Simulation summary

At the r2SCAN+rVV10 level, C₁₄H₁₅BrN₂O (P1̄) shows a field gradient Vzz (O) of -14.9 ×10²¹ V/m², a field gradient's asymmetry (O) of 0.30, a quadrupole coupling size (O) of 9.25 MHz, a highest NQR line (O) of 2.73 MHz, a field gradient Vzz (Br) of 79.0 ×10²¹ V/m² and a field gradient's asymmetry (Br) of 0.10.
At the r2SCAN+rVV10 level, Zr₆TeS₁₇ (Pm) shows a calculated band gap of 0.31 eV.